r²SCAN predicts that PdPtTe2 in P-3m1, no. 164 has a unit cell volume (Z = 1) of 87.44 Å³.

PBEsol predicts that BaRaPd2O6 in P3m1, no. 156 has a unit cell volume (Z = 1) of 151.9 Å³.

r²SCAN predicts that AgBe3ScS5 in R3m, no. 160 has a cell volume V (hexagonal axes, Z = 3) of 504.3 Å³ and a volume per atom of 16.81 Å³.

PBE gives Li2BiPF12 in P-1, no. 2 a cell volume V (Z = 1) of 214.3 Å³.

HSEsol predicts that MnAlSi in Pnma, no. 62 has a cell volume V of 138.1 Å³, a number of formula units Z of 4 and a volume per atom of 11.50 Å³.

PET-OMAD-S (machine-learned potential) gives baddeleyite-type TiO2 in P21/c a volume of the unit cell of 114.4 Å³ and a number of atoms in the cell of 12.

PBEsol gives AgSb in P2_1/m, no. 11 a conventional cell volume of 87.34 Å³ and a number of atoms in the cell of 4.

PBEsol predicts that Sr3Fe4O9 in Pm, no. 6 has a unit cell volume (32 atoms) of 442.2 Å³.

r²SCAN predicts that HfPdZn in P4/mmm has a unit cell volume of 99.24 Å³ and a number of formula units Z of 2.

revPBE predicts that CsRbBrI in I4/mmm, no. 139 has a unit cell volume of 774.9 Å³, a number of formula units Z of 4 and a volume per atom of 48.43 Å³.

r²SCAN+U gives FeClF2 in P42/mnm a volume of the conventional unit cell (16 atoms) of 242.4 Å³.

LDA gives In2AlN3 in P3m1 a cell volume V of 162.6 Å³ and a number of formula units Z of 2.